Simulation summary

[r2SCAN with HSE06 band edges] orthorhombic AgNiSbS₃ [P2₁2₁2₁], N replacing S (N_S), site 4a at 0.16 0.12 0.91, in the growth that favours it most: energy of formation for net charge +1 with the electron chemical potential at the VBM = 2.83 eV, energy of formation for net charge 0 with the electron chemical potential at the VBM = 3.46 eV, energy of formation for net charge -1 with the electron chemical potential at the VBM = 3.76 eV
[r2SCAN with HSE06 band edges] BaGe4O9 [P321], interstitial Ge, in the growth that favours it most (remark: further charges may be stable): energy of formation for net charge +4 with the electron chemical potential at the VBM = -9.04 eV, energy of formation for net charge +3 with the electron chemical potential at the VBM = -6.37 eV, energy of formation for net charge +2 with the electron chemical potential at the VBM = -4.25 eV, energy of formation for net charge +1 with the electron chemical potential at the VBM = 0.53 eV, energy of formation for net charge 0 with the electron chemical potential at the VBM = 3.96 eV
[r2SCAN+rVV10 with HSE06 band edges] Ag2ZnSnTe4 [I-4], Sm on Ag's site, site 2c at 0 0.5 0.25, in the growth that favours it most (remark: further charges may be stable): energy of formation for net charge +2 with the electron chemical potential at the VBM = 1.78 eV, energy of formation for net charge +1 with the electron chemical potential at the VBM = 2.55 eV, energy of formation for net charge 0 with the electron chemical potential at the VBM = 2.91 eV
[r2SCAN+rVV10 with HSE06 band edges] MoO3-II [P21/m], interstitial Cu, in equilibrium with the phases into which the crystal would decompose (remark: further charges may be stable): energy of formation for net charge +3 with the electron chemical potential at the VBM = -3.16 eV, energy of formation for net charge +2 with the electron chemical potential at the VBM = -2.63 eV, energy of formation for net charge +1 with the electron chemical potential at the VBM = -0.86 eV, energy of formation for net charge 0 with the electron chemical potential at the VBM = 1.97 eV
[r2SCAN with HSE06 band edges] monoclinic Sr₂Pt(OH)₈ [P2₁/c], O vacancy (V_O), site 4e at 0.44 0.73 0.47, in the growth that favours it most (remark: further charges may be stable): energy of formation for net charge 0 with the electron chemical potential at the VBM = 2.55 eV
[r2SCAN with HSE06 band edges] Cu2HgSiS4 [Pmn21], P on Si's site, in the growth that favours it most (remark: further charges may be stable): energy of formation for net charge +1 with the electron chemical potential at the VBM = -0.30 eV, energy of formation for net charge 0 with the electron chemical potential at the VBM = 1.32 eV, energy of formation for net charge -1 with the electron chemical potential at the VBM = 2.98 eV
[r2SCAN with HSE06 band edges] monoclinic MgBe₂S₃ [Cc], Ni replacing Mg (Ni_Mg), in the growth that favours it most: energy of formation for net charge +2 with the electron chemical potential at the VBM = 0.03 eV, energy of formation for net charge +1 with the electron chemical potential at the VBM = -0.40 eV, energy of formation for net charge 0 with the electron chemical potential at the VBM = 0.18 eV, energy of formation for net charge -1 with the electron chemical potential at the VBM = 2.93 eV, energy of formation for net charge -2 with the electron chemical potential at the VBM = 7.37 eV
[r2SCAN+rVV10 with HSE06 band edges] orthorhombic HgCdS₂ [Pna2₁], interstitial H atom (Hᵢ), in the growth that favours it most: energy of formation for net charge +1 with the electron chemical potential at the VBM = 0.04 eV, energy of formation for net charge 0 with the electron chemical potential at the VBM = 1.36 eV
[r2SCAN with HSE06 band edges] pyrochlore La2Hf2O7 [Fd-3m], interstitial O, in the growth that favours it most (remark: further charges may be stable): energy of formation for net charge +1 with the electron chemical potential at the VBM = 1.54 eV, energy of formation for net charge 0 with the electron chemical potential at the VBM = 2.55 eV, energy of formation for net charge -2 with the electron chemical potential at the VBM = 5.55 eV
[r2SCAN+rVV10 with HSE06 band edges] monoclinic Mg₄SnSe₆ [Cc], Sn on the Mg site (Sn_Mg), site 4a at 0.13 0.1 0.79, in the growth that favours it most (remark: further charges may be stable): energy of formation for net charge +2 with the electron chemical potential at the VBM = -1.49 eV, energy of formation for net charge +1 with the electron chemical potential at the VBM = -0.72 eV, energy of formation for net charge 0 with the electron chemical potential at the VBM = 0.33 eV
[r2SCAN with HSE06 band edges] triclinic Ga₇AlO₁₂ [P-1], Al vacancy (V_Al), in the growth that favours it most: energy of formation for net charge +2 with the electron chemical potential at the VBM = 4.22 eV, energy of formation for net charge +1 with the electron chemical potential at the VBM = 5.16 eV, energy of formation for net charge -2 with the electron chemical potential at the VBM = 9.85 eV, energy of formation for net charge -3 with the electron chemical potential at the VBM = 12.47 eV
[r2SCAN with HSE06 band edges] tetragonal Sc₂WO₆ [P4₂/mnm], C replacing O (C_O), site 8j at 0.31 0.31 0.35, in the growth that favours it most (remark: further charges may be stable): energy of formation for net charge -2 with the electron chemical potential at the VBM = 10.11 eV